Calculated properties

- hexagonal MoNb4S8 (space group P6_3/mmc): DFT (r2SCAN) E_above_hull 9 meV atom⁻¹, E_coh per atom 5.48 eV/atom, density of states at the Fermi energy 0.13 per eV per atom, band-structure Sommerfeld coefficient γ_band 4.0 mJ/(mol K²), ρ_calc 5.03 g/cc